{"compound": "SrRhZn intermetallic", "space_group": "P-6m2", "method": "HSEsol", "volume of the conventional unit cell [Å³]": 67.22, "number of atoms in the cell": 3}
{"compound": "cerium chromium nitride (Ce3Cr2N6)", "space_group": "I4/mmm", "method": "r2SCAN", "volume of the conventional unit cell (22 atoms) [Å³]": 274.3}
{"compound": "RuInAs2", "space_group": "P3m1", "method": "r2SCAN+rVV10", "volume of the conventional unit cell (Z = 1) [Å³]": 77.72}
{"compound": "AlB2", "space_group": "P6/mmm", "method": "rMS-RPBEl", "volume of the conventional unit cell [Å³]": 26.14, "number of atoms in the cell": 3}
{"compound": "tungsten aluminum nitride (W2AlN)", "space_group": "P63/mmc", "method": "PBEsol", "volume of the conventional unit cell [Å³]": 101.1, "number of atoms in the cell": 8}
{"compound": "rubidium chromium chloride (RbCr2Cl6)", "space_group": "I-4", "method": "r2SCAN+U", "volume of the conventional unit cell [Å³]": 446.9, "number of atoms in the cell": 18, "volume per atom [Å³]": 24.83}
{"compound": "sodium manganese chloride (NaMnCl4)", "space_group": "P21/c", "method": "r2SCAN+U", "volume of the conventional unit cell [Å³]": 286.6, "number of formula units Z": 2, "volume per atom [Å³]": 23.88}
{"compound": "zirconium cobalt phosphide (ZrCoP)", "space_group": "F-43m", "method": "PET-OMat-S (machine-learned potential)", "volume of the conventional unit cell (12 atoms) [Å³]": 184.3}
{"compound": "CuSe3Br", "space_group": "Pmna", "method": "MS2", "volume of the conventional unit cell (Z = 4) [Å³]": 522.4}
{"compound": "hexagonal iron monogermanide", "method": "PBE+D3", "volume of the conventional unit cell (Z = 3) [Å³]": 83.88, "volume per atom [Å³]": 13.98}
{"compound": "Sc2RuNi intermetallic", "space_group": "P4/mmm", "method": "HSE06", "volume of the conventional unit cell [Å³]": 63.87, "number of atoms in the cell": 4, "volume per atom [Å³]": 15.97}
{"compound": "Ti2NiPtGa2", "space_group": "P-6m2", "method": "r2SCAN", "volume of the conventional unit cell [Å³]": 87.24, "number of atoms in the cell": 6}
{"compound": "WMo3Se8", "space_group": "Pmm2", "method": "rev-vdW-DF2", "volume of the conventional unit cell [Å³]": 252.5, "number of formula units Z": 1, "volume per atom [Å³]": 21.04}
{"compound": "cesium lithium scandium bromide (Cs3Li2ScBr8)", "space_group": "P-3m1", "method": "r2SCAN+rVV10", "volume of the conventional unit cell [Å³]": 486.5, "number of formula units Z": 1}
{"compound": "titanium(III) oxyfluoride", "space_group": "Pmn21", "method": "r2SCAN", "volume of the conventional unit cell (Z = 2) [Å³]": 69.48, "volume per atom [Å³]": 11.58}
{"compound": "MoRuSi", "space_group": "P-62m", "method": "PBEsol", "volume of the conventional unit cell (9 atoms) [Å³]": 124.3, "volume per atom [Å³]": 13.81}